DFT results

At the r2SCAN+rVV10 level, InScBa2Se5 (#36) shows an average Ba Bader charge of 1.45 e, an average Sc Bader charge of 1.81 e, an average In Bader charge of 1.10 e and an average Se Bader charge of -1.16 e.

At the DFT (r2SCAN) level, Co2Ni (C2/m) shows a magnetization M of 1.44 Bohr magnetons per atom.

According to r2SCAN and r2SCAN+rVV10, SmRb3P2S8 (#4) has a refractive index n for polarisation along θ = 43° from z, φ = 180° from x of 1.911, a n (E ∥ b) of 2.035 and a refractive index n for polarisation along θ = 47° from z, φ = 0° from x of 2.047.

According to DFT (r2SCAN), AgPd(SO4)2 (C2/m) has an elastic constant C44 of 26.6 GPa, an elastic constant C55 of 14.6 GPa, an elastic constant C66 of 19.8 GPa, an elastic constant C15 of -12.4 GPa, an elastic constant C25 of -14.4 GPa and an elastic constant C35 of -12.6 GPa.

At the r2SCAN+rVV10 with HSE06 band edges level, a film of PbS(100) (Fm-3m) on Ba5Ta4O15(0001) (P-3m1) shows a VBO (PbS relative to Ba5Ta4O15) of 2.84 eV.

According to DFT (r2SCAN), Sc5Te (#8) has a Sc 3d PDOS per atom integrated over occupied states of 1.9, a scandium 3d band centre (filled states only, Fermi level at zero) of -0.91 eV, a Te 5s PDOS per atom integrated over occupied states of 1.7, a tellurium 5s band centre (filled states only, Fermi level at zero) of -12.52 eV, a Te 5p PDOS per atom integrated over occupied states of 4.6 and a tellurium 5p band centre (filled states only, Fermi level at zero) of -4.35 eV.

According to r2SCAN+rVV10 with HSE06 band edges, P-6m2 LiPd(10-11) on P-31m BaSb2O6(10-11) (remark: this method failed a lab check: a barrier's change between two metals on one substrate) has an n-type Schottky barrier of 0.824 eV and a p-type Schottky barrier of 4.04 eV.

According to DFT (r2SCAN), TaScB3 (#63) has a formation enthalpy of -0.89 eV/atom.

At the r2SCAN+rVV10 with HSE06 band edges level, a germanium substitutional on antimony in AgBa2Sb (#225) (at the defect's most favorable μ limit) shows a formation energy (charge 0, Fermi level at VBM) of 0.56 eV and a formation energy (charge -1, Fermi level at VBM) of 0.56 eV.

At the DFT (PBEsol) level, MnAgTe2 (#160) (remark: not the ground state) shows a volume of 25.3 Å³ per atom.

According to DFT (r2SCAN), Zn5Y4Ge6 (#36) has a volume of 19.9 Å³ per atom.

According to DFT (r2SCAN), Rb2TcF6 (P-3m1) has a slope of Eg versus pressure of -14.8 meV/GPa, a calculated change in band gap per unit volumetric strain of 0.43 eV, a calculated aV (lowest direct gap) of 0.32 eV, a d(log moment)/d(log volume) of 0.01 and a bulk modulus of 29.4 GPa.